Simulation summary

Q: What does r2SCAN+rVV10 give for InAs2Se6 in C2/c, No. 15?
A: The volume of the conventional unit cell (Z = 4) is 1102 Å³.

Q: What does DFT (LDA) give for Fe2Co2Si in R-3m, No. 166?
A: The volume of the unit cell (hexagonal axes, 15 atoms) is 154.1 Å³ and the volume per atom is 10.28 Å³.

Q: What does DFT (r2SCAN) give for MoBe3Cd4Sn8P16 in I-4?
A: The volume of the conventional unit cell (64 atoms) is 1474 Å³.

Q: What does DFT (r2SCAN) give for ZrFe3Ge2 in Pmmn, No. 59?
A: The unit cell volume (Z = 6) is 528.8 Å³ and the volume per atom is 14.69 Å³.

Q: What does DFT (r2SCAN) give for Sb12B2O21 in P1?
A: The conventional cell volume (Z = 1) is 603.4 Å³.

Q: What does DFT (r2SCAN) give for U4ON3 in R-3m, No. 166?
A: The conventional cell volume (hexagonal axes) is 353.5 Å³ and the number of atoms in the cell is 24.

Task: estimate the SevenNet-l3i5 (machine-learned potential) result for LaSc2NO2 in P-3m1.
Answer: cell volume V (6 atoms) 79.77 Å³ and volume per atom 13.29 Å³

Q: What does DFT (r2SCAN) give for BaCuZnGa in R3m, No. 160?
A: The volume of the unit cell (hexagonal axes, Z = 3) is 283.4 Å³ and the volume per atom is 23.62 Å³.

Q: What does PET-MAD-S 1.6 (machine-learned potential) give for ordered Sn0.25Si0.25Ge0.5 in R3m, No. 160?
A: The conventional cell volume (hexagonal axes) is 300.0 Å³, the number of atoms in the cell is 12 and the volume per atom is 25.00 Å³.

Q: What does DFT (PBEsol) give for body-centered cubic nickel?
A: The volume of the unit cell is 20.93 Å³ and the number of atoms in the cell is 2.

Task: estimate the DFT (r2SCAN) result for Ni5O4(AsO4)2 in C2/m, No. 12.
Answer: unit cell volume (38 atoms) 400.1 Å³

Task: estimate the DFT (r2SCAN) result for Mn3SnAs in P-4m2, No. 115.
Answer: unit-cell volume (Z = 1) 105.7 Å³

Q: What does PET-OMat-S (machine-learned potential) give for tetragonal lithium indate?
A: The cell volume V is 181.7 Å³ and the number of formula units Z is 4.

Q: What does PET-MAD-S 1.6 (machine-learned potential) give for HfZr4Ta2N7 in C2/m?
A: The unit-cell volume is 326.1 Å³ and the number of formula units Z is 2.

Task: estimate the DFT (LDA) result for TaZrC2 in P4/mmm, No. 123.
Answer: unit cell volume 46.13 Å³ and number of formula units Z 1

Task: estimate the DFT (PBEsol) result for CaHfPd10 in P6/mmm, No. 191.
Answer: volume of the conventional unit cell (12 atoms) 203.0 Å³ and volume per atom 16.91 Å³